Calculated properties

With HSE12s, we obtain for CaLu2AlO in P4/mmm a volume per atom of 20 Å3/atom.

Calculations on AgCr5S8 in P21/m with r²SCAN yield a volume per atom of 18 Å3/atom.

With r²SCAN, we obtain for Sc3Pd2Al4 in C2/m a volume per atom of 18 Å3/atom.

Calculations on ZnCm2Po2O6(SO4)2 in P-1 with r²SCAN yield a volume per atom of 14 Å3/atom.